Compound & Space group & Theory & Result \\
\hline
Ir2 La1 Ta1 Ti1 & I$\bar{4}$m2 & r²SCAN & energy above hull 0.0 meV/atom; cohesive energy 6.96 eV/atom; states at Fermi level 0.58 per eV per atom; unenhanced Sommerfeld coefficient 6.90 mJ/(mol K²); density 12.11 g/cm³; formation energy with spin-orbit coupling -0.806 eV/atom \\
Ga2 Sn4 Sr3 & C2/m & r²SCAN & energy above hull 45 meV/atom; cohesive energy 3.26 eV/atom; states at Fermi level 0.12 per eV per atom; unenhanced Sommerfeld coefficient 2.43 mJ/(mol K²); density 5.46 g/cm³; formation energy with spin-orbit coupling -0.580 eV/atom \\
Br7 Pu2 Rb2 & Cmmm & r2SCAN+U & energy above hull 20 meV/atom; states at Fermi level 0.80 per eV per atom; unenhanced Sommerfeld coefficient 20.8 mJ/(mol K²); density 4.86 g/cm³; states at Fermi level with spin-orbit coupling 0.88 per eV per atom \\
YPd3In2 & P-3m1 & r²SCAN & energy above hull 23 meV/atom; cohesive energy 4.30 eV/atom; states at Fermi level 0.41 per eV per atom; unenhanced Sommerfeld coefficient 5.88 mJ/(mol K²); density 9.46 g/cm³ \\
Ba2 F1 Mn1 O3 & P4/nmm & r2SCAN+U & energy above hull 22 meV/atom; states at Fermi level 0.14 per eV per atom; unenhanced Sommerfeld coefficient 2.24 mJ/(mol K²); density 5.97 g/cm³ \\
Ca2Cu3AuSn4 & P-4m2 & r²SCAN & energy above hull 59 meV/atom; cohesive energy 3.58 eV/atom; states at Fermi level 0.35 per eV per atom; unenhanced Sommerfeld coefficient 8.2 mJ/(mol K²); density 7.19 g/cm³; formation energy with spin-orbit coupling -0.355 eV/atom \\
Ba3 Ga1 In1 Si2 & Imm2 & r²SCAN & energy above hull 38 meV/atom; cohesive energy 3.49 eV/atom; states at Fermi level 0.38 per eV per atom; unenhanced Sommerfeld coefficient 6.30 mJ/(mol K²); density 4.79 g/cm³ \\
Sr2CaN & Immm & r2SCAN+rVV10 & energy above hull 91 meV/atom; cohesive energy 3.25 eV/atom; states at Fermi level 0.53 per eV per atom; unenhanced Sommerfeld coefficient 5.04 mJ/(mol K²); density 2.95 g/cm³ \\